Calculated properties

Cu2GaAlSe2S2 (C2), F on the S site (FS) | DD-RSH-CAM | transition level ε(+1/−1) measured from the VBM 1.76 eV | transition level ε(+1/−1) measured down from the CBM 1.07 eV
ScHfFeCu (P4mm) | r²SCAN | Bader partial charge averaged over Sc sites 1.44 e | Bader partial charge averaged over Hf sites 1.26 e | Bader partial charge averaged over Fe sites -1.42 e | Bader partial charge averaged over Cu sites -1.28 e
ZnAlSn (P4/nmm) | r²SCAN | elastic constant C11 90.1 GPa | elastic constant C12 61.2 GPa | elastic constant C13 51.0 GPa | elastic constant C33 90.2 GPa | elastic constant C44 13.2 GPa | elastic constant C66 21.8 GPa
Cu12Zn3Si (P4/mmm) | r²SCAN | volume-normalized absorption cross section of a small nanosphere in water (400–700 nm) 27 μm²/μm³ | volume-normalized absorption cross section of a small nanosphere in water (700–1350 nm) 1.3 μm²/μm³
Zn2CoWO6 (R3), at 300 K | r2SCAN+U | phonon frequency below which 50% of the heat is carried for a grain size of 100 nm 73 cm-1 | phonon frequency below which 90% of the heat is carried for a grain size of 100 nm 289 cm-1
magnesium cyanamide (R-3m), +2% biaxial strain in the (0001) plane, other dimensions held | HSE06 | calculated E_gap 5.17 eV
CaRhPdIn (F-43m) | r²SCAN | color coordinate L* 79 | CIELAB a* (+ red, − green) -2 | b* 2 | C* 2
LaCu2Ga3 (P6/mmm) | r²SCAN | ΔEf -0.47 eV per atom